Simulation summary

With sX-LDA, we obtain for tetragonal Rb2ZnSnTe4 in I-42m (-1.5% [001] uniaxial strain, lateral dimensions fixed) a calculated lowest direct band-gap energy E_dir of 1.534 eV and a hole conductivity effective mass (directional harmonic mean) of 0.684 mₑ.